Computed values

Calculations on CdZn$_{3}$S$_{2}$Te$_{2}$ (space group R3m) with vdW-DF-cx yield a volume of the unit cell (hexagonal axes, 24 atoms) of 593.9 Å³.
With DFT-PBE, we obtain for Pt6Sb2P (space group I4/mmm) a volume of the conventional unit cell of 318.8 Å³ and a number of atoms in the cell of 18.
Calculations on NbRu$_{2}$Ti (space group P4/mmm) with revTPSS yield a cell volume of 60.05 Å³, a number of atoms in the cell of 4 and a volume per atom of 15.01 Å³.
Calculations on V3Zn (space group Pmm2) with SevenNet-l3i5 (machine-learned potential) (remark: doubtful: it relaxed to a cell whose proportions differ from the given one's by over 8%) yield a unit-cell volume (Z = 1) of 56.08 Å³.
Calculations on LiNb10O18 (space group P21/c) with DFT-r2SCAN yield a conventional cell volume of 711.7 Å³ and a number of atoms in the cell of 58.
With DFT (LDA), we obtain for In$_{2}$GaP$_{2}$Bi (space group P3m1) a volume of the conventional unit cell (Z = 1) of 159.6 Å³.
Calculations on half-Heusler ZrPdSn with PET-OMAD-S (machine-learned potential) yield a unit cell volume of 250.7 Å³ and a number of formula units Z of 4.
With PET-OMAD-S (machine-learned potential), we obtain for Pd$_{3}$PtAs$_{8}$ (space group R$\bar{3}$) a cell volume V (hexagonal axes) of 645.7 Å³ and a number of formula units Z of 3.
With r2SCANh, we obtain for BaBi2O6 (space group P-31m) a unit cell volume of 155.6 Å³ and a number of atoms in the cell of 9.
Calculations on Sr$_{2}$Se (space group P4/nmm) with DFT-PBE yield a unit cell volume (Z = 2) of 239.9 Å³ and a volume per atom of 39.98 Å³.
Calculations on NaBi$_{2}$ (space group Fd$\bar{3}$m) with DFT-PBE yield a conventional cell volume (24 atoms) of 842.5 Å³ and a volume per atom of 35.11 Å³.
With DFT-r2SCAN, we obtain for Sr2Rh3Sn (space group R-3m) a unit cell volume (hexagonal axes) of 370.3 Å³, a number of atoms in the cell of 18 and a volume per atom of 20.57 Å³.
With DFT-r2SCAN, we obtain for α-molybdic oxide (space group Pnma) a unit cell volume of 208.0 Å³ and a number of formula units Z of 4.
Calculations on ordered Sn$_{0.25}$Si$_{0.75}$O$_{2}$ (space group C2) with DFT-PBEsol yield a volume of the conventional unit cell of 375.1 Å³, a number of atoms in the cell of 24 and a volume per atom of 15.63 Å³.
Calculations on cubic aluminium phosphide with DFT-PBEsol yield a cell volume V of 164.2 Å³, a number of formula units Z of 4 and a volume per atom of 20.53 Å³.
With PET-OMAD-S (machine-learned potential), we obtain for GaBAl$_{6}$N$_{8}$ (space group Pm) a volume of the unit cell of 160.0 Å³ and a number of atoms in the cell of 16.
Calculations on Sb$_{2}$S$_{2}$Te (space group I4$_{1}$md) with r2SCAN+D3(BJ) yield a unit cell volume (20 atoms) of 641.1 Å³ and a volume per atom of 32.06 Å³.
With r2SCAN+U, we obtain for Cs2MoF7 (space group C2/c) a conventional cell volume (Z = 4) of 743.6 Å³ and a volume per atom of 18.59 Å³.
Calculations on Zr$_{4}$WGe$_{3}$ (space group I4/mcm) with vdW-DF3-opt1 yield a unit cell volume of 578.0 Å³ and a number of atoms in the cell of 32.
Calculations on PtAg$_{3}$ (space group Pm$\bar{3}$m) with DFT-PBEsol yield a conventional cell volume of 64.37 Å³, a number of atoms in the cell of 4 and a volume per atom of 16.09 Å³.
With DFT (LDA), we obtain for In$_{4}$NAs$_{2}$P (space group R3m) a volume of the conventional unit cell (hexagonal axes) of 567.1 Å³, a number of atoms in the cell of 24 and a volume per atom of 23.63 Å³.
With SevenNet-l3i5 (machine-learned potential), we obtain for ditantalum silicide (Ta$_{2}$Si) (space group I4/mcm) a unit cell volume (12 atoms) of 195.2 Å³ and a volume per atom of 16.27 Å³.
With DFT (LDA), we obtain for Hf$_{5}$Ru$_{3}$ (space group P4/mmm) a volume of the conventional unit cell of 136.7 Å³, a number of atoms in the cell of 8 and a volume per atom of 17.09 Å³.
With MS-B86bl, we obtain for BaCuAlSi$_{2}$ (space group I$\bar{4}$m2) a cell volume V (10 atoms) of 198.0 Å³.